TaCl4 (space group C2/m), at 300 K / r²SCAN+rVV10 / median speed (heat carriers along the best direction) 2.6 km/s / median lifetime (heat carriers along the best direction) 6.7 ps
Co3MgMnO8 (space group C2), temperature: 300 K / r²SCAN+U / median speed (heat carriers along the worst direction) 2.4 km/s / median lifetime (heat carriers along the worst direction) 13 ps
Bi2IO4Tb (space group P4/mmm), temperature: 600 K / r²SCAN / median speed (heat carriers along the best direction) 1.7 km/s / median lifetime (heat carriers along the best direction) 4.2 ps
B6Ba3O16Si2 (space group P-1), temperature: 600 K / r²SCAN / median speed (heat carriers along the best direction) 2.0 km/s / median lifetime (heat carriers along the best direction) 2.4 ps